1. SrAl2Ge2 [P-3m1], on the lattice of CaAl2Ge2: DFT (PBEsol) N(E) within ~0.2 eV of EF 0.137 states/eV per atom, direction-averaged ωp 2.271 eV, ab-plane unscreened plasma frequency 2.504 eV, (ρλ)_avg over directions 52.90 10⁻¹⁶ Ω m², product of resistivity and electron mean free path in the ab plane 45.90 10⁻¹⁶ Ω m²
2. Ga₂NP [Pmc2₁]: DFT (PBEsol) (remark: without LO-TO splitting) maximum zone-center phonon frequency (no LO-TO splitting) 577 cm⁻¹
3. SrNi3CuZn [P-6m2]: r2SCAN meta-GGA ΔHf -0.10 eV atom⁻¹
4. molybdenum diphosphide [Cmc2₁]: phonons alone in PBEsol, at 300 K electron mean free path at 300 K 17.0 nm
5. TaC [P63/mmc]: DFT (PBEsol) electrical resistivity at 300 K 22.5 μΩ·cm [measured: TaC (fcc, Fm-3m): resistivity = 30 μΩ cm (pyrolytic deposit)]
6. B₆KPSi [R3m]: r2SCAN+rVV10 cell volume per atom 12.8 A^3/atom
7. MnSbSe2Br [Pnma]: r2SCAN+rVV10 ΔHf -0.71 eV atom⁻¹
8. Fe₃Pd [P6₃/mmc]: r2SCAN meta-GGA calculated band gap 0.00 eV